Simulation summary

formula  space group  functional  result
hexagonal InGaSeTe  P-6m2  PBE+D3(BJ)  unit cell volume (8 atoms) 234.8 Å³
Sc2HfPt3  Immm  HSE06 hybrid DFT  unit cell volume 223.4 Å³; number of atoms in the cell 12; volume per atom 18.61 Å³
Kr  P63/mmc  optB86b-vdW  unit cell volume 90.02 Å³; number of atoms in the cell 2
hexagonal SrGaSbO  P6$_{3}$mc  r2SCAN meta-GGA  unit cell volume (Z = 2) 189.8 Å³
tetragonal ZnNiPd$_{6}$  P4/mmm  DFT (PBEsol)  unit cell volume (8 atoms) 111.0 Å³
α-titanium  P6$_{3}$/mmc  DFT (PBEsol)  unit cell volume 33.27 Å³; number of atoms in the cell 2; volume per atom 16.63 Å³
hexagonal tantalum(III) nitride  P-62m  vdW-DF3-opt2  unit cell volume (Z = 3) 68.26 Å³
Fe3Ir  P63/mmc  r2SCAN meta-GGA  unit cell volume 88.29 Å³; number of formula units Z 2
hexagonal Cr$_{3}$CoBe$_{3}$B$_{2}$  P-62m  DFT (PBEsol)  unit cell volume (Z = 1) 76.50 Å³; volume per atom 8.500 Å³
orthorhombic NbRuIrCo  Pmmm  vdW-DF3-opt2  unit cell volume 55.00 Å³; number of atoms in the cell 4; volume per atom 13.75 Å³
orthorhombic VIn$_{2}$Ga$_{2}$  Fmmm  r2SCAN meta-GGA  unit cell volume (20 atoms) 440.9 Å³; volume per atom 22.04 Å³
tetragonal CaMg$_{2}$H$_{6}$  P4/mmm  PET-OMAD-S (machine-learned potential)  unit cell volume 104.7 Å³; number of formula units Z 1
WSi31  Cm  r2SCAN meta-GGA  unit cell volume 1302 Å³; number of formula units Z 2
GeSi5  Imm2  r2SCAN meta-GGA  unit cell volume (12 atoms) 246.0 Å³; volume per atom 20.50 Å³
rhombohedral Sr$_{2}$TeBr$_{2}$  R-3m  vdW-DF-cx  unit cell volume (hexagonal axes) 530.5 Å³; number of formula units Z 3
triclinic Ba$_{4}$SnSi$_{3}$Ge$_{4}$  P1  DFT (PBEsol)  unit cell volume 327.0 Å³; number of formula units Z 1
hexagonal Zr$_{5}$CuBi$_{3}$  P6$_{3}$/mcm  r2SCAN meta-GGA  unit cell volume (18 atoms) 394.4 Å³
orthorhombic PtGeSe  Pca2$_{1}$  PET-MAD-S 1.6 (machine-learned potential)  unit cell volume 223.7 Å³; number of atoms in the cell 12
CuRh2Pt  I4/mmm  r2SCAN meta-GGA  unit cell volume (8 atoms) 108.9 Å³
tetragonal Mg$_{2}$AlCr$_{3}$Te$_{8}$  P-4m2  r2SCAN meta-GGA  unit cell volume (Z = 1) 375.3 Å³; volume per atom 26.81 Å³
Sn2GeBr6  P-31m  rev-vdW-DF2  unit cell volume (Z = 1) 293.2 Å³
tetragonal YNi$_{2}$Ge$_{2}$  P4/nmm  r2SCAN meta-GGA  unit cell volume (Z = 2) 157.5 Å³
trigonal IrCo$_{4}$Ni$_{3}$  P3m1  DFT (PBEsol)  unit cell volume (8 atoms) 88.69 Å³
monoclinic TaNb$_{4}$C$_{5}$  C2/m  MACE-MPA-0 (machine-learned potential)  unit cell volume (20 atoms) 227.6 Å³; volume per atom 11.38 Å³
Nb2Sn  I4/mmm  MS0  unit cell volume (6 atoms) 113.0 Å³
cubic AgSn$_{2}$  Fm-3m  r2SCAN meta-GGA  unit cell volume (Z = 4) 305.6 Å³
tetragonal Na$_{2}$ZnF$_{4}$  I4/mmm  DFT (PBEsol)  unit cell volume (14 atoms) 186.7 Å³
tetragonal GaAl  P4/nmm  DFT (PBEsol)  unit cell volume 67.36 Å³; number of formula units Z 2
tetragonal CuHg$_{2}$GaSe$_{4}$  I-4  HSE06 hybrid DFT  unit cell volume 407.2 Å³; number of atoms in the cell 16; volume per atom 25.45 Å³
InTeSe  P21/c  r²SCAN+rVV10  unit cell volume (12 atoms) 367.9 Å³
tetragonal B$_{2}$Al$_{4}$P$_{3}$Sb$_{3}$  P-4m2  r2SCAN meta-GGA  unit cell volume (Z = 1) 254.9 Å³
cubic Li$_{2}$PdAg  Fm-3m  PET-MAD-S 1.6 (machine-learned potential)  unit cell volume 224.1 Å³; number of formula units Z 4